Q: What does DFT-r2SCAN give for NaCrSeS in R3m?
A: The single-axis rms displacement u$_{rms}$ (Na, 298 K) is 0.123 angstrom, the single-axis rms displacement u$_{rms}$ (Cr, 298 K) is 0.078 angstrom, the single-axis rms displacement u$_{rms}$ (Se, 298 K) is 0.083 angstrom and the single-axis rms displacement u$_{rms}$ (S, 298 K) is 0.084 angstrom.

Task: estimate the DFT-r2SCAN result for K$_2$(HCO$_3$)F·H$_2$O in P2$_1$/m.
Answer: single-axis rms displacement u$_{rms}$ (K, 298 K) 0.162 angstrom, single-axis rms displacement u$_{rms}$ (H, 298 K) 0.192 angstrom, single-axis rms displacement u$_{rms}$ (C, 298 K) 0.145 angstrom, single-axis rms displacement u$_{rms}$ (O, 298 K) 0.175 angstrom and single-axis rms displacement u$_{rms}$ (F, 298 K) 0.160 angstrom

Q: What does DFT-r2SCAN give for intermetallic BaMn$_2$Sn$_2$ in I4/mmm?
A: The single-axis rms displacement u$_{rms}$ (Ba, 298 K) is 0.099 angstrom, the single-axis rms displacement u$_{rms}$ (Mn, 298 K) is 0.112 angstrom and the single-axis rms displacement u$_{rms}$ (Sn, 298 K) is 0.102 angstrom.

Q: What does r2SCAN+U give for Sr$_2$NiSbO$_6$ in I4/m?
A: The single-axis rms displacement u$_{rms}$ (Sr, 298 K) is 0.079 angstrom, the single-axis rms displacement u$_{rms}$ (Ni, 298 K) is 0.059 angstrom, the single-axis rms displacement u$_{rms}$ (Sb, 298 K) is 0.053 angstrom and the single-axis rms displacement u$_{rms}$ (O, 298 K) is 0.089 angstrom.

Q: What does DFT-r2SCAN give for the barium thulium oxide BaTm$_2$O$_4$ in Pnma?
A: The single-axis rms displacement u$_{rms}$ (Ba, 298 K) is 0.076 angstrom, the single-axis rms displacement u$_{rms}$ (Tm, 298 K) is 0.063 angstrom and the single-axis rms displacement u$_{rms}$ (O, 298 K) is 0.078 angstrom.

Task: estimate the r2SCAN+rVV10 result for tetragonal MgSnBi₂ in I4̄2d.
Answer: single-axis rms displacement u$_{rms}$ (Mg, 298 K) 0.180 angstrom, single-axis rms displacement u$_{rms}$ (Sn, 298 K) 0.153 angstrom and single-axis rms displacement u$_{rms}$ (Bi, 298 K) 0.158 angstrom

Q: What does DFT-r2SCAN give for BeSO$_4$ (anhydrous beryllium sulfate) in I$\bar{4}$?
A: The single-axis rms displacement u$_{rms}$ (Be, 298 K) is 0.089 angstrom, the single-axis rms displacement u$_{rms}$ (S, 298 K) is 0.076 angstrom and the single-axis rms displacement u$_{rms}$ (O, 298 K) is 0.100 angstrom.

Task: estimate the DFT-r2SCAN result for Mg$_3$Si$_9$B$_{36}$C in R3m.
Answer: single-axis rms displacement u$_{rms}$ (Mg, 298 K) 0.165 angstrom, single-axis rms displacement u$_{rms}$ (Si, 298 K) 0.060 angstrom, single-axis rms displacement u$_{rms}$ (B, 298 K) 0.060 angstrom and single-axis rms displacement u$_{rms}$ (C, 298 K) 0.054 angstrom

Q: What does DFT-r2SCAN give for iridarsenite (IrAs2) in P21/c?
A: The single-axis rms displacement u$_{rms}$ (Ir, 298 K) is 0.050 angstrom and the single-axis rms displacement u$_{rms}$ (As, 298 K) is 0.057 angstrom.

Q: What does r2SCAN+U give for the cobalt manganese oxide Co$_3$MnO$_8$ in P6$_3$mc?
A: The single-axis rms displacement u$_{rms}$ (Co, 298 K) is 0.053 angstrom, the single-axis rms displacement u$_{rms}$ (Mn, 298 K) is 0.055 angstrom and the single-axis rms displacement u$_{rms}$ (O, 298 K) is 0.065 angstrom.

Q: What does DFT-r2SCAN give for intermetallic Co$_2$NbSn in Fm$\bar{3}$m?
A: The single-axis rms displacement u$_{rms}$ (Co, 298 K) is 0.072 angstrom, the single-axis rms displacement u$_{rms}$ (Nb, 298 K) is 0.062 angstrom and the single-axis rms displacement u$_{rms}$ (Sn, 298 K) is 0.064 angstrom.

Task: estimate the DFT-r2SCAN result for the strontium iridium oxide Sr$_4$IrO$_6$ in R$\bar{3}$c.
Answer: single-axis rms displacement u$_{rms}$ (Sr, 298 K) 0.080 angstrom, single-axis rms displacement u$_{rms}$ (Ir, 298 K) 0.058 angstrom and single-axis rms displacement u$_{rms}$ (O, 298 K) 0.086 angstrom

Q: What does DFT-r2SCAN give for wurtzite InN in P63mc?
A: The single-axis rms displacement u$_{rms}$ (In, 298 K) is 0.071 angstrom and the single-axis rms displacement u$_{rms}$ (N, 298 K) is 0.076 angstrom.

Q: What does r2SCAN+U give for Ba2La2CoTe2O12 in R-3?
A: The single-axis rms displacement u$_{rms}$ (Ba, 298 K) is 0.089 angstrom, the single-axis rms displacement u$_{rms}$ (La, 298 K) is 0.073 angstrom, the single-axis rms displacement u$_{rms}$ (Co, 298 K) is 0.071 angstrom, the single-axis rms displacement u$_{rms}$ (Te, 298 K) is 0.059 angstrom and the single-axis rms displacement u$_{rms}$ (O, 298 K) is 0.092 angstrom.

Task: estimate the DFT-r2SCAN result for the scandium ruthenium carbide ScRu$_3$C in Pm$\bar{3}$m.
Answer: single-axis rms displacement u$_{rms}$ (Sc, 298 K) 0.067 angstrom, single-axis rms displacement u$_{rms}$ (Ru, 298 K) 0.057 angstrom and single-axis rms displacement u$_{rms}$ (C, 298 K) 0.062 angstrom

Task: estimate the DFT-r2SCAN result for Li$_2$GeF$_6$ (lithium hexafluorogermanate) in P321.
Answer: single-axis rms displacement u$_{rms}$ (Li, 298 K) 0.131 angstrom, single-axis rms displacement u$_{rms}$ (Ge, 298 K) 0.084 angstrom and single-axis rms displacement u$_{rms}$ (F, 298 K) 0.109 angstrom